Simulation summary

DFT (LDA) predicts that Ga2AlBSb4 (P3m1) has a unit cell volume of 203.0 Å³ and a number of atoms in the cell of 8. DFT-r2SCAN predicts that rock-salt CaSe (Fm-3m) has a conventional cell volume of 210.0 Å³, a number of formula units Z of 4 and a volume per atom of 26.25 Å³. DFT-r2SCAN gives Lu2Fe4GeSiC2 (Cm) a unit cell volume of 270.6 Å³ and a number of atoms in the cell of 20. DFT-r2SCAN gives Sr2NiCuSb2 (P-6m2) a unit cell volume (Z = 1) of 154.5 Å³ and a volume per atom of 25.75 Å³. DFT-r2SCAN predicts that zinc monoselenide (ZnSe) has a unit cell volume (8 atoms) of 181.8 Å³ and a volume per atom of 22.73 Å³. DFT-PBEsol gives wurtzite AlP (P63mc) a cell volume V (Z = 2) of 81.87 Å³ and a volume per atom of 20.47 Å³. MS-B86bl gives ZrFe2OsB2 (Cmmm) a unit cell volume of 136.4 Å³ and a number of atoms in the cell of 12. vdW-DF-cx gives CoNiSi (F-43m) a conventional cell volume (12 atoms) of 150.9 Å³.